Computed values

crystal, symmetry, system, functional, result
tetragonal BKN2Na2, I4/mmm, holes, r²SCAN + SOC, maximum power factor divided by relaxation time at 300 K 30 ×10¹⁰ W/(m K² s); maximum power factor divided by relaxation time at 600 K 46 ×10¹⁰ W/(m K² s); maximum power factor divided by relaxation time at 900 K 51 ×10¹⁰ W/(m K² s)
Y2PdZn7, P-4m2, -, DFT (r2SCAN), volume-specific absorption cross-section σ_abs/V of a small sphere in H₂O (400–700 nm) 30 μm²/μm³; volume-specific absorption cross-section σ_abs/V of a small sphere in H₂O (700–1350 nm) 2.9 μm²/μm³